Within HSE06, Sr4CrTa3O12 (space group Im-3m) is found to have a calculated bandgap Eg for a single spin orientation of 4.36 eV.
Within HSE06, Rb2LaCu3F12 (space group R-3m) is found to have a calculated bandgap Eg for a single spin orientation of 7.49 eV.
Au2FeF8 (space group P21/c) was studied in HSE06, where its calculated bandgap Eg for a single spin orientation equals 3.45 eV.
Ba3YZr2O9 (space group P-3m1) was studied in HSE06, where its calculated bandgap Eg for a single spin orientation equals 5.57 eV.
Mn2TaO5 (space group Cmcm) was studied in HSE06, where its calculated bandgap Eg for a single spin orientation equals 5.80 eV.